Calculated properties

We ran PBEsol on NiCu in P-6m2 (remark: doubtful) and found that its volume of the conventional unit cell (10 atoms) is 108.7 Å³. When In2Te3 in I41md is calculated with B3PW91, the volume of the conventional unit cell (20 atoms) is 866.1 Å³ and the volume per atom is 43.31 Å³. We ran r2SCAN on NaCd2InS4 in Cm and found that its volume of the conventional unit cell (Z = 2) is 414.6 Å³. We ran PET-MAD-S 1.6+D3(BJ) (machine-learned potential) on orthorhombic Cs<sub>2</sub>AgAuCl<sub>5</sub>F in Fmm2, #42 and found that its volume of the conventional unit cell (40 atoms) is 1095 Å³. When trigonal Mg<sub>6</sub>GaSi<sub>2</sub> in P-3m1, #164 is calculated with r2SCAN, the volume of the conventional unit cell (9 atoms) is 193.3 Å³. We ran r2SCAN on trigonal Ag<sub>2</sub>InAlO<sub>4</sub> in P-3m1, #164 and found that its volume of the conventional unit cell is 102.6 Å³, its number of formula units Z is 1 and its volume per atom is 12.82 Å³. When rhombohedral NiZn<sub>5</sub> in R32, #155 is calculated with PBEsol, the volume of the conventional unit cell (hexagonal axes) is 231.6 Å³ and the number of formula units Z is 3. We ran AM05 on monoclinic In<sub>2</sub>Ga<sub>6</sub>P<sub>6</sub>AsSb in Cm, #8 and found that its volume of the conventional unit cell is 742.9 Å³ and its number of atoms in the cell is 32. When monoclinic Al<sub>3</sub>InS<sub>6</sub> in Cm, #8 is calculated with PET-OMat-S+D3(BJ) (machine-learned potential), the volume of the conventional unit cell is 493.6 Å³ and the number of formula units Z is 2. When orthorhombic LaCuZn<sub>2</sub>Al in Imm2, #44 is calculated with r2SCAN, the volume of the conventional unit cell is 190.5 Å³, the number of atoms in the cell is 10 and the volume per atom is 19.05 Å³. When trigonal HfPt<sub>2</sub>Se<sub>5</sub>Te in P3m1, #156 is calculated with r²SCAN+D3(BJ), the volume of the conventional unit cell (9 atoms) is 212.6 Å³. When trigonal Au<sub>3</sub>O in P-31m, #162 is calculated with HSE06, the volume of the conventional unit cell is 125.6 Å³ and the number of atoms in the cell is 8. When tetragonal Li<sub>2</sub>SnGe<sub>2</sub> in P4/mbm, #127 is calculated with r2SCAN, the volume of the conventional unit cell (Z = 2) is 182.6 Å³. When trigonal Mo<sub>4</sub>S<sub>2</sub>SeTe<sub>5</sub> in P3m1, #156 is calculated with LDA, the volume of the conventional unit cell (12 atoms) is 261.9 Å³. We ran r2SCAN on cubic Au<sub>7</sub>Ge in Fm-3m, #225 and found that its volume of the conventional unit cell (Z = 4) is 565.0 Å³. We ran PBEsol on tetragonal YCo<sub>2</sub>B<sub>2</sub> in I4/mmm, #139 and found that its volume of the conventional unit cell is 114.4 Å³, its number of formula units Z is 2 and its volume per atom is 11.44 Å³. We ran r²SCAN+rVV10 on trigonal Li<sub>2</sub>SeCl<sub>6</sub> in P312, #149 and found that its volume of the conventional unit cell (Z = 1) is 190.2 Å³. We ran r2SCAN on monoclinic Fe<sub>4</sub>NiIn<sub>2</sub> in C2/m, #12 and found that its volume of the conventional unit cell (Z = 2) is 196.4 Å³ and its volume per atom is 14.03 Å³. When CdZn2S2Se in Imm2 is calculated with SCAN+rVV10, the volume of the conventional unit cell is 264.1 Å³ and the number of formula units Z is 2. We ran N12 on monoclinic Zr<sub>2</sub>V<sub>4</sub>Mo<sub>2</sub>Si<sub>3</sub>Ge in C2, #5 and found that its volume of the conventional unit cell is 362.3 Å³, its number of formula units Z is 2 and its volume per atom is 15.10 Å³. When Ni3RhAl6 in Amm2 is calculated with PBEsol, the volume of the conventional unit cell (20 atoms) is 256.5 Å³ and the volume per atom is 12.83 Å³. We ran LDA on rhombohedral W<sub>2</sub>N in R-3m, #166 and found that its volume of the conventional unit cell (hexagonal axes, Z = 3) is 106.3 Å³ and its volume per atom is 11.81 Å³. When monoclinic Rb<sub>2</sub>AgPa<sub>2</sub>Se<sub>6</sub> in C2/m, #12 is calculated with r²SCAN+rVV10, the volume of the conventional unit cell (Z = 2) is 711.0 Å³ and the volume per atom is 32.32 Å³. When tetragonal Tl<sub>4</sub>CdI<sub>6</sub> in P4/mnc, #128 is calculated with LDA, the volume of the conventional unit cell (Z = 2) is 731.5 Å³. We ran r2SCAN on orthorhombic BaPb<sub>4</sub>S<sub>5</sub> in Immm, #71 and found that its volume of the conventional unit cell (20 atoms) is 558.2 Å³. When cubic CaAl<sub>2</sub>La in Fm-3m, #225 is calculated with r2SCAN, the volume of the conventional unit cell is 427.1 Å³ and the number of formula units Z is 4. When monoclinic Zr<sub>2</sub>FeSe<sub>2</sub>S<sub>2</sub> in Cm, #8 is calculated with SevenNet-l3i5+D3(BJ) (machine-learned potential), the volume of the conventional unit cell (14 atoms) is 277.2 Å³. We ran r2SCAN on tetragonal Ti<sub>2</sub>Mo<sub>2</sub>CN in I-4m2, #119 and found that its volume of the conventional unit cell (12 atoms) is 151.9 Å³. When trigonal InAl<sub>3</sub>N<sub>4</sub> in P3m1, #156 is calculated with PET-OMat-S (machine-learned potential), the volume of the conventional unit cell is 95.16 Å³ and the number of atoms in the cell is 8. We ran rev-vdW-DF2 on monoclinic Hg<sub>3</sub>S<sub>2</sub>O<sub>7</sub> in C2/c, #15 and found that its volume of the conventional unit cell (48 atoms) is 812.6 Å³ and its volume per atom is 16.93 Å³. When monoclinic Ta<sub>5</sub>Sb in P2/m, #10 is calculated with PBEsol, the volume of the conventional unit cell is 108.4 Å³, the number of formula units Z is 1 and the volume per atom is 18.06 Å³. We ran PBEsol on In4AlN5 in C2/m and found that its volume of the conventional unit cell is 235.2 Å³ and its number of atoms in the cell is 20.